| Compound | Space group | Method | Total spin moment [μB/formula unit] |
|---|---|---|---|
| Co3Ni | P21/m | DFT (r2SCAN) | 6.0 |